Computed values

Crystal	Space group	Case	Theory	Remark	Theoretical electronic band gap [eV]	measured
BaCoPuS₃	#63	-	DFT-HSE06	-	0.49	-
SnCd₄Se₄Te	#160	biaxially strained by +2.4% in the (0001) plane	DFT-HSE06	-	0.00	-
Mg3MoN4	Pmn21	-	DFT-HSE06	-	4.34	-
Cd₄SSe₃	#6	biaxially strained by +1.6% in the (001) plane	evGW0@r2SCAN	-	1.38	-
Hg₂Zn₃Se₂Te₃ (11-20) surface	#160	8.6 Å thin film	HISS	-	2.10	-
SrGa₂O₄	#14	-	revPBE	-	3.08	SrGa2O4 (phase not stated): optical gap 4.7 eV (optical absorption)
AgV₂O₆	#2	-	DFT-HSE06	-	1.62	-
PbAu₂S₄	#88	-	DFT-HSE06	-	0.69	-
BaBiSe₂F	#129	uniaxial strain ∥ [110]: +1.5%	DFT-HSE06	-	1.10	-
Ba₂LaRuO₆	#12	-	DFT-r2SCAN	-	1.15	-
Co₃Ga	#225	-	vdW-DF-cx	-	0.00	-
CsKTeO₃	#164	-	DFT-HSE06	-	4.68	-
CuMg₂Ta₂O₈	#15	-	DFT-HSE06	-	3.52	-
SbI5Cl6	P-1	-	DFT-HSE06	-	1.88	-
ZrRhPdAg	#47	-	DFT-HSE06	-	0.00	-
Ag₅Cu₃HP₄O₁₆	#15	-	DFT-HSE06	-	2.99	-
MgNiGe₂O₆	#15	-	DFT-HSE06	-	4.29	-
TiZrGe	I4/mmm	on the lattice of TiVGe	r2SCAN-L	-	0.00	-
Rh₃Te₂	#11	-	DFT-r2SCAN	-	0.00	-
Ca₂Cu₃Si₂	#12	-	DFT-r2SCAN	-	0.00	-
TaTiB₄	#47	1:1 superlattice	HSE12s	-	0.00	-
Al1.875Dy0.125O3	R-3c	random alloy	DFT-HSE06	4f levels left out	7.44	-
SrMn₂AsP	#107	-	DFT-HSE06	-	1.06	-
C₁₂H₄I₄Te₂S₄	#2	-	HISS	-	1.55	-